At the r2SCAN with HSE06 band edges level, the Zn_Cu defect in CuZn2AlS4 (space group I-42m) (remark: further charges may be stable) shows a transition level (+/−) above Ev of 3.00 eV and a transition level (+/−) below Ec of 0.08 eV.

At the DFT-HSE06 level, BeCd4Se3Te2 (space group Imm2) shows a calculated electronic band gap of 1.4 eV.

At the DFT-r2SCAN level, La6Cu2C (space group P2_1/c) shows an electronic density of states at the Fermi level N(EF) of 0.86 per eV per atom.

At the DFT-r2SCAN level, Sr3CaTi4O12 (space group C2) shows a conduction-band density-of-states effective mass of 1.6 m_e, an effective density of states for electrons at T = 300 K of 5e+19 cm^-3, an energy separation to the next conduction band of 0.02 eV, a hole effective mass mp* of 2.0 m_e, a hole DOS effective mass of 6.2 m_e and a VB effective density of states at 300 K of 3.9e+20 cm^-3.

At the r2SCAN with HSE06 band edges level, Zn on Cd's site in Cd3ZnS4 (space group P-43m) (in the growth that favours it most) shows a defect formation enthalpy with the Fermi energy at midgap of 0.06 eV.

At the DFT-r2SCAN level, a (10-12)-oriented surface of In2BAs3O12 (space group P6_3/m) shows a surface formation energy of 0.9 J m-2.

At the DFT-r2SCAN level, Sr4CoFeN4 (space group Cm) shows a ΔHf of -0.7 eV per atom.

At the r2SCAN with HSE06 band edges level, the V_Si defect in Ca5Si2N6 (space group C2/m) (4i site at (0.33, 0, 0.43)) shows a luminescence band width at 300 K for capture of an electron by the defect with charge -3 of 0.46 eV.

At the r2SCAN shifted to the HSE06 gap level, CdP6N12H4 (space group Cmce) shows an E_onset (direct absorption, α = 1/μm) of 5.79 eV, a calculated E_onset − Eg of 0.15 eV, an E_onset (direct absorption, α = 10/μm) of 6.14 eV, a direct optical absorption coefficient α at λ = 589 nm of 0.00 per μm and a photovoltaic efficiency limit of a 0.5 μm film from direct optical transitions of 0.0 %.

According to r2SCAN with HSE06 band edges, the O_P defect in Ga4As3P (space group P-43m) has a zero-phonon line energy E_ZPL for capture of an electron by the defect with charge 0 of 0.86 eV, a relaxation energy E_rel (electron capture, initial charge 0) of 0.62 eV, a mean phonon energy ħω for electron capture at q = 0 of 7 meV, a lower bound on the electron–phonon coupling strength (Huang–Rhys S) for electron capture at defect charge 0 of 88.9 and a classical activation energy for non-radiative electron capture by a centre of charge 0 of 0.02 eV.

At the r2SCAN+rVV10 level, In(101) on RuO2(110) (rutile structure) (remark: this method failed its lab check) shows an ideal work of separation (W_sep) of 1.91 J m-2, a Wad (capped at 2γ_metal) of 1.03 J m-2 and a contact angle of 0 degrees.

At the DFT-HSE06 level, Sc3Pt2 (space group P-3m1) (remark: without LO-TO splitting) shows a highest-frequency Γ mode without LO–TO splitting of 256 cm-1.

According to r2SCAN+rVV10, the GdVO4(100)/Mg3Nb6O11(10-10) interface has a separation work of 1.62 J m-2, a shortest nearest-neighbor distance across the interface of 1.97 Å and an interfacial dipole energy of 0.579 eV.

According to PBEsol+DMFT, TiVSi (space group P4/nmm) has a largest persistent d-electron local moment in the paramagnet of 0.143 μB, an instantaneous d-shell moment (maximum over sites) of 1.833 μB and a mass enhancement m*/m of 1.220.

According to DFT-r2SCAN, Ru (space group R-3m) has a small-sphere absorption in water over the 400–700 nm range of 5.1 μm²/μm³ and a small-sphere absorption in water over the 700–1350 nm range of 2.4 μm²/μm³.

According to DFT-r2SCAN, a dilute Mn solute in BaIr2Si2 (space group P21/c) (remark: it replaces Si; with a chemical potential of -1.85 eV for the replaced atom) has a heat of solution with respect to the pure elemental solute of 0.28 eV.

At the DFT-r2SCAN level, Ag2CuSbS4 (space group I-42m) shows a mean Ag on-site force constant of 46 N/m, a mean Cu on-site force constant of 59 N/m, a mean Sb on-site force constant of 222 N/m and a mean S on-site force constant of 115 N/m.

At the DFT-r2SCAN level, La4ScMg (space group P4/mmm) shows a total magnetic moment per atom of 0.0 μB/atom.

According to DFT-r2SCAN, Fe2IrB (space group Cmcm) has a real part of the relative permittivity at 633 nm of -0.29 and an optical dielectric constant (imaginary part, 633 nm) of 27.

At the DFT-r2SCAN level, Zn2GaCr3Se8 (space group R-3m) shows a u_rms,∥c(Zn, 298 K) of 0.100 Å, an rms displacement of Zn perpendicular to c at 298 K of 0.097 Å, a u_rms,∥c(Ga, 298 K) of 0.089 Å, an rms displacement of Ga perpendicular to c at 298 K of 0.109 Å, a u_rms,∥c(Cr, 298 K) of 0.080 Å and an rms displacement of Cr perpendicular to c at 298 K of 0.080 Å.

According to DFT-r2SCAN, Mg2Cr3N5 (space group Cmc2_1) has an atomic volume of 12 Å3/atom.

Experiment gives Ag4SeS (aguilarite, P21/c) a density of 7.586 g/cm³ (298 K). According to r2SCAN+rVV10, Ag4SeS (space group I4_1md) has an energy above hull (E_hull) of 125 meV/atom, an E_coh per atom of 3.07 eV per atom and a density ρ of 6.53 g/cm3.

In the lab, HgSe (F-43m) shows a band gap of 0.0 eV (zero-gap material). According to LAK, zinc-blende HgSe (space group F-43m) (on the r2SCAN+rVV10 structure) has a calculated electronic band gap of 0.0 eV.

At the DFT-PBEsol level, Ta3Ag (space group Cmmm) (at 8 GPa) shows an atomic volume of 17 Å3/atom.

At the DFT-r2SCAN level, BaSc2Si3O10 (space group P2_1/m) shows a calculated direct band gap of 5.49 eV.

According to r2SCAN+rVV10, Cs4TeSe (space group P4/mmm) has a specific heat at constant volume at 298 K of 0.201 J/g·K.

According to r2SCAN+D3(BJ), Se2O (space group C2) (remark: doubtful: it relaxed to a cell whose proportions differ from the given one's by over 8%) has a lowest optical phonon frequency at Γ (imaginary shown as negative) of 126.4 cm-1.

At the DFT-HSE06 level, ScZr2NbO8 (space group I-4) shows a ΔHf of -3.4 eV per atom.

At the DFT-r2SCAN level, NaPu(PO4)2 (space group C2/m) shows a total magnetic moment per atom of 0.2 μB/atom.

At the HSE03 level, GeSi7C2 (space group R3m) (under biaxial strain of -3% in the (0001) plane, other dimensions fixed) shows a N(E) within ~0.2 eV of EF of 0.092 states/eV per atom, an E(ε) − E(0) of 23.82 meV/atom and an average of the two in-plane principal stresses (tension taken as positive) of -7.814 GPa.

According to r2SCAN+rVV10, C2H10N2Nd2O16S4 (space group P-1) has a mean net atomic charge of N from Bader analysis of -1.14 e, a mean net atomic charge of H from Bader analysis of 0.34 e, a mean net atomic charge of Nd from Bader analysis of 2.37 e, a mean net atomic charge of C from Bader analysis of 0.31 e, a mean net atomic charge of S from Bader analysis of 4.08 e and a mean net atomic charge of O from Bader analysis of -1.43 e.

According to DFT-r2SCAN, a (1 0 -1)-oriented surface of Sr7PtGa16Te16Se16 (space group P2) has a surface formation energy of 0.3 J m-2.